DFT results

Rb2PbUTe4 (No. 10) by HSE => calculated direct band gap 1.56 eV
Ag2InAsS4 (P1) by r²SCAN => electron Fröhlich coupling constant 0.960, binding energy of the electron polaron 23 meV, electron polaron effective mass 0.71 m_e, hole Fröhlich coupling constant 1.27, hole polaron stabilization energy 31 meV, effective mass of the hole polaron 1.1 m_e